{"formula": "PmPo", "sg": "Fm-3m", "xc": "r²SCAN+rVV10", "remark": "4f levels left out", "energy above the hull (EAH) [meV atom⁻¹]": 36, "density of states at the Fermi level [per eV per atom]": 0.63, "band-structure Sommerfeld coefficient γ_band [mJ/(mol K²)]": 2.96, "volumetric mass density [g/cc]": 8.82, "formation enthalpy with spin-orbit coupling [eV atom⁻¹]": -1.176}
{"formula": "Ba2SrMg", "sg": "P4/mmm, No. 123", "xc": "DFT-r2SCAN", "energy above the hull (EAH) [meV atom⁻¹]": 26, "crystal binding energy relative to isolated atoms [eV atom⁻¹]": 1.92, "density of states at the Fermi level [per eV per atom]": 0.96, "band-structure Sommerfeld coefficient γ_band [mJ/(mol K²)]": 9.00, "volumetric mass density [g/cc]": 3.05}